β-trimagnesium diarsenide | r2SCAN | magnetization M 0.00 μ_B/atom